Calculated properties

ScNaSiO₄ (Pnma, No. 62) by HSE => calculated band gap Eg 6.37 eV
GaMnBaF₇ (C2/c, No. 15) by r2SCAN+U and HSE06 => εs 12.5
Ag3P11 (Cm), (11-1) surface, ending in half a plane of Ag over P, from the bulk band edges by HSE => surface ionization energy 5.02 eV
(C₂H₆OS)(CHBr₃) (Cc, No. 9) by r2SCAN+rVV10 => Pugh ratio (K/G) 2.30, longitudinal sound velocity vL 2.46 km/s, speed of sound (transverse waves) 1.29 km/s, average sound speed v_avg 1.44 km/s, TD 177 K, minimum lattice thermal conductivity 0.48 W/mK